{"formula": "orthorhombic OsV2Si", "sg": "No. 40", "xc": "r2SCAN meta-GGA", "mean atomic volume [Å3/atom]": 12.9}
{"formula": "monoclinic CrSiP2N6", "sg": "No. 15", "xc": "r2SCAN meta-GGA", "shear modulus [GPa]": 137, "Young's modulus E [GPa]": 341}
{"formula": "Ti4AlC3", "sg": "P63/mmc", "xc": "DFT (PBE)", "average DOS within approximately ±0.4 eV of the Fermi level [states/eV per atom]": 0.290}
{"formula": "MnCdCl4", "case": "ultrathin sheet, +2% uniaxial strain in its plane, at right angles to a shortest lattice vector", "xc": "r2SCAN meta-GGA", "remark": "doubtful", "orientationally averaged effective hole mass (harmonic average) [m₀]": 1.394}
{"formula": "cubic Pb3Au", "sg": "No. 221", "xc": "r2SCAN meta-GGA", "calculated density [g/cm3]": 12.49, "energy relative to the most stable decomposition products [meV/atom]": 116, "density of states at the Fermi level [per eV per atom]": 0.47, "measured": "Pb3Au (tetragonal, I-42m): density 12.8 g/cm³"}
{"formula": "HfSiC2", "sg": "R3m", "case": "-2.4% biaxial strain in the (0001) plane", "xc": "r2SCAN meta-GGA", "mean atomic volume [Å3/atom]": 12.6}
{"formula": "rhombohedral ZnMgO2", "sg": "No. 166", "case": "-1.5% biaxial strain in the (11-20) plane", "xc": "DFT (PBEsol)", "lowest optical phonon frequency at Γ (imaginary shown as negative) [cm^-1]": 168.2, "lattice thermal conductivity perpendicular to the c axis at 300 K [W m-1 K-1]": 13.44}
{"formula": "LiNi4O5", "sg": "I4/m", "xc": "r2SCAN meta-GGA", "largest site-resolved magnetic moment [μ_B]": 1.51, "saturation magnetization [T]": 0.00, "Fermi-level spin polarization magnitude [%]": 0.0, "magnetic energy difference ΔE = E_other − EFM (lowest-energy other order) [meV per magnetic atom]": -41}
{"formula": "rhombohedral Ni4Li3O7", "sg": "No. 146", "xc": "r2SCAN+U+rVV10 fit to orders", "spin-wave bandwidth from exchange constants fitted to magnetic orderings [meV]": 260}
{"formula": "orthorhombic GaCuCa", "sg": "No. 62", "xc": "r2SCAN+rVV10", "calculated density [g/cm3]": 5.03, "energy relative to the most stable decomposition products [meV/atom]": -3, "cohesive energy [eV/atom]": 3.51, "density of states at the Fermi level [per eV per atom]": 0.40}
{"formula": "AlB2-type ScB2", "sg": "No. 191", "case": "at 6 GPa", "xc": "r2SCAN meta-GGA", "ρ0λ within the basal plane [10⁻¹⁶ Ω m²]": 9.707, "ρ0 × λ (∥ c) [10⁻¹⁶ Ω m²]": 11.87}
{"formula": "K2Sr3O4", "sg": "P-3m1", "xc": "r2SCAN meta-GGA", "calculated density [g/cm3]": 3.43, "energy relative to the most stable decomposition products [meV/atom]": 62, "cohesive energy [eV/atom]": 4.36, "density of states at the Fermi level [per eV per atom]": 0.10}